Calculated properties

Compound  Symmetry  Case  Functional  Remark  Result
Ba₂YbCu₃O₇  No. 47  (011) surface plane, terminated by a half-occupied layer of Ba over Cu  r2SCAN  -  work function 3.89 eV
I4̄2d ZnSnP₂(110)/P4̄m2 AlGaAs₂(100) [zincblende (110)] heterojunction  -  -  r2SCAN+rVV10  not checked against measurements  valence offset (film less substrate) -0.03 eV; conduction offset (film less substrate) -0.11 eV
SrRuIrSn₂  No. 129  -  r2SCAN  -  absorption of a small sphere in water (400 to 700 nm) 24 μm²/μm³; absorption of a small sphere in water (700 to 1350 nm) 5.5 μm²/μm³
TaV₅Pd₄  No. 65  -  PBEsol  doubtful: it relaxed to a cell whose proportions differ from the given one's by over 8%  volume 14.1 Å³ per atom
Y₃Al₅O₁₂ garnet  -  substitutional N on the O site  r2SCAN with HSE06 band edges  -  emission width at 300 K (electron capture at charge 0) 0.74 eV
Mg₂Ir₂In  No. 127  -  r2SCAN  -  volume 18.3 Å³ per atom
PdAuAgSn2  P3m1  -  r2SCAN  -  density 10.45 g/cm³; mean distance to the nearest neighbour 2.748 Å; lattice constant a 4.540 Å; lattice constant c 5.774 Å; mean distance from the Ag site to its 11 nearest neighbours 2.930 Å
KNaBa2Br6  R3  -  PBEsol  -  formation energy -2.08 eV per atom